{"compound": "CdHgTe2", "space_group": "R3m", "method": "DFT (PBEsol)", "unit-cell volume (hexagonal axes) [Å³]": 410.7, "number of formula units Z": 3, "volume per atom [Å³]": 34.22}
{"compound": "Cr4Al13Ge4", "space_group": "F-43m, no. 216", "method": "r2SCAN meta-GGA", "unit-cell volume (84 atoms) [Å³]": 1322}
{"compound": "Sr2InGa3O8", "space_group": "R-3m, no. 166", "method": "r²SCANh", "unit-cell volume (hexagonal axes) [Å³]": 546.6, "number of formula units Z": 3}
{"compound": "EuCuGe3", "space_group": "I4mm, no. 107", "method": "r2SCAN meta-GGA", "unit-cell volume (10 atoms) [Å³]": 193.4}
{"compound": "Hf2S", "space_group": "P63/mmc", "method": "DFT (PBEsol)", "unit-cell volume [Å³]": 113.1, "number of atoms in the cell": 6, "volume per atom [Å³]": 18.85}
{"compound": "Ba2AuBi", "space_group": "Fm-3m, no. 225", "method": "r²SCAN+rVV10", "unit-cell volume (Z = 4) [Å³]": 567.4}
{"compound": "Ca2YGa6", "space_group": "P6/mmm, no. 191", "method": "r2SCAN meta-GGA", "unit-cell volume (9 atoms) [Å³]": 198.8, "volume per atom [Å³]": 22.09}
{"compound": "Mg2TeS5", "space_group": "C2/c, no. 15", "method": "DFT (PBEsol)", "unit-cell volume [Å³]": 684.3, "number of formula units Z": 4}
{"compound": "FeCuSb", "space_group": "P4/nmm, no. 129", "method": "r2SCAN meta-GGA", "unit-cell volume (Z = 2) [Å³]": 95.64}
{"compound": "CsCaCO3F", "space_group": "P-6m2, no. 187", "method": "SCAN+rVV10", "unit-cell volume [Å³]": 111.2, "number of atoms in the cell": 7}
{"compound": "TaV3In2C2", "space_group": "P3m1, no. 156", "method": "r2SCAN meta-GGA", "unit-cell volume [Å³]": 110.9, "number of atoms in the cell": 8}
{"compound": "HfTi2CrC4", "space_group": "C2/m, no. 12", "method": "r2SCAN meta-GGA", "unit-cell volume (Z = 2) [Å³]": 167.1}
{"compound": "V2Be2SiB", "space_group": "Cmcm, no. 63", "method": "r2SCAN meta-GGA", "unit-cell volume (Z = 4) [Å³]": 229.2}
{"compound": "C5H7Cl4N2Sb", "space_group": "P21/c, no. 14", "method": "r²SCAN+rVV10", "unit-cell volume (Z = 4) [Å³]": 1055}
{"compound": "CsBr3", "space_group": "R-3m, no. 166", "method": "MACE-MPA-0 (machine-learned potential)", "unit-cell volume (hexagonal axes) [Å³]": 718.8, "number of atoms in the cell": 12}
{"compound": "Rb2ZnSe2", "space_group": "Ibam", "method": "MACE-MPA-0+D3(BJ) (machine-learned potential)", "unit-cell volume [Å³]": 626.3, "number of formula units Z": 4, "volume per atom [Å³]": 31.31}
{"compound": "NaGeO6I", "space_group": "P312", "method": "DFT (PBEsol)", "unit-cell volume (Z = 1) [Å³]": 114.5, "volume per atom [Å³]": 12.72}
{"compound": "CsNi2P2", "space_group": "I4/mmm, no. 139", "method": "r2SCAN meta-GGA", "unit-cell volume [Å³]": 209.7, "number of atoms in the cell": 10}
{"compound": "Pd2PtAu", "space_group": "P4/mmm, no. 123", "method": "EAM (force field)", "unit-cell volume [Å³]": 61.16, "number of formula units Z": 1, "volume per atom [Å³]": 15.29}
{"compound": "Sr2CuO2Br2", "space_group": "I4/mmm, no. 139", "method": "r²SCAN+D3", "unit-cell volume (14 atoms) [Å³]": 272.4}
{"compound": "VTaCN", "space_group": "P31m, no. 157", "method": "DFT (PBEsol)", "unit-cell volume [Å³]": 125.7, "number of formula units Z": 3, "volume per atom [Å³]": 10.48}
{"compound": "urea (CH4ON2)", "space_group": "P-421m", "method": "DFT (PBE)", "unit-cell volume (Z = 2) [Å³]": 158.6}
{"compound": "Ti2CrZn", "space_group": "P4/mmm, no. 123", "method": "MS-PBEl", "unit-cell volume (4 atoms) [Å³]": 58.81, "volume per atom [Å³]": 14.70}
{"compound": "Zr4WGe3", "space_group": "I4/mcm, no. 140", "method": "r2SCAN meta-GGA", "unit-cell volume (32 atoms) [Å³]": 590.3, "volume per atom [Å³]": 18.45}
{"compound": "InGa2As3", "space_group": "Cm, no. 8", "method": "PET-MAD-S 1.6+D3(BJ) (machine-learned potential)", "unit-cell volume [Å³]": 583.3, "number of atoms in the cell": 24, "volume per atom [Å³]": 24.30}
{"compound": "Ba2Au2Te2Se", "space_group": "C2/m, no. 12", "method": "HSE06 hybrid DFT", "unit-cell volume (Z = 2) [Å³]": 498.8, "volume per atom [Å³]": 35.63}
{"compound": "WSn4S8Se2", "space_group": "P3m1, no. 156", "method": "rev-vdW-DF2", "unit-cell volume [Å³]": 338.1, "number of formula units Z": 1}
{"compound": "CdCuV2O7", "space_group": "C2, no. 5", "method": "DFT (PBEsol)", "remark": "doubtful: the run may have ended in a false, metastable or unconverged electronic or spin state", "unit-cell volume (22 atoms) [Å³]": 278.5}
{"compound": "Cu4Ga3AlTe8", "space_group": "P-4, no. 81", "method": "r²SCAN+rVV10", "unit-cell volume [Å³]": 431.0, "number of formula units Z": 1}
{"compound": "SbAs", "space_group": "P21/m, no. 11", "method": "DFT (PBEsol)", "unit-cell volume [Å³]": 104.3, "number of atoms in the cell": 4}
{"compound": "YHgHf2N2", "space_group": "P63/mmc, no. 194", "method": "r2SCAN meta-GGA", "unit-cell volume (Z = 2) [Å³]": 190.8}
{"compound": "CuTlTe2", "space_group": "P-4m2, no. 115", "method": "PBEsol+D3(BJ)", "unit-cell volume (4 atoms) [Å³]": 117.4}